Computed values

With r2SCAN, we obtain for Ag2PtIrLa4 [P2/m] an incompressibility of 53 GPa.
With r2SCAN, we obtain for the IrTiGe (211) surface [Ima2] a γ_surf of 1.72 J/m2.
Calculations on Cd4SSe2Te [R3m] with PET-MAD-S 1.6 (machine-learned potential) yield an incompressibility of 63 GPa.
With RPA@PBEsol, we obtain for Fe3Mo [Cmcm] (remark: doubtful: it includes the strain energy of another functional's geometry) a formation energy of 0.09 eV per atom.
With r2SCAN, we obtain for Al6PtPd2 [Immm] a polarization contrast in reflectance at 532 nm of 1 points.
With r2SCAN+rVV10, we obtain for ScAgKCl5 [C2/c] a K 3p orbital occupancy per atom of 6.0, a K 3p-band center vs. VBM (occupied states) of -12.17 eV, an Ag 4d orbital occupancy per atom of 9.9, an Ag 4d-band center vs. VBM (occupied states) of -1.58 eV, a Sc 3d orbital occupancy per atom of 1.5 and a Cl 3p orbital occupancy per atom of 5.6.
With r2SCAN, we obtain for Ir4Dy3Ge13 [Pm-3n] a formation energy of -0.52 eV per atom.
With r2SCAN with spin–orbit coupling, we obtain for holes in MgCrO4 [Cmcm] a S at carrier concentration 1e+18 cm⁻³ and T = 300 K of 632 uV/K, a S at carrier concentration 1e+19 cm⁻³ and T = 300 K of 434 uV/K, a S at carrier concentration 1e+20 cm⁻³ and T = 300 K of 243 uV/K and a S at carrier concentration 1e+21 cm⁻³ and T = 300 K of 102 uV/K.
With HSE06, we obtain for K3IrO4 [I4/mmm] a highest Ir on-site moment magnitude within atom-centered spheres of 0.69 Bohr magnetons and a highest O on-site moment magnitude within atom-centered spheres of 0.22 Bohr magnetons.
With r2SCAN+rVV10, we obtain for CdPaI2F6 [Cmmm] a Cd 4d orbital occupancy per atom of 10, an occupied Cd 4d band centre relative to EF of -9.03 eV, a Pa 6d orbital occupancy per atom of 1.3, an occupied Pa 6d band centre relative to EF of -6.67 eV, a Pa 5f orbital occupancy per atom of 1.4 and an occupied Pa 5f band centre relative to EF of -5.90 eV.
Calculations on VPuKBr6 [P-31c] with r2SCAN+U yield a mean atomic volume of 35.4 Å³/atom.
Calculations on MoTaSi [Ima2] with PET-MAD-S 1.6 (machine-learned potential) yield a formation energy of -0.50 eV per atom.